{"formula": "triclinic ZnGaAlTe3Se", "sg": "P1", "case": "holes", "xc": "HSE06 + spin-orbit coupling", "maximum power factor per unit relaxation time (PF/τ) for Seebeck magnitudes ≥ 100 μV/K at 300 K [×10¹⁰ W/(m K² s)]": 4.7, "maximum power factor per unit relaxation time (PF/τ) for Seebeck magnitudes ≥ 100 μV/K at 600 K [×10¹⁰ W/(m K² s)]": 24}
{"formula": "monoclinic boron disulfide", "sg": "P21/c", "case": "electrons", "xc": "r²SCAN + spin-orbit coupling", "peak τ-scaled power factor σS²/τ at 300 K [×10¹⁰ W/(m K² s)]": 24, "peak τ-scaled power factor σS²/τ at 600 K [×10¹⁰ W/(m K² s)]": 47, "peak τ-scaled power factor σS²/τ at 900 K [×10¹⁰ W/(m K² s)]": 54}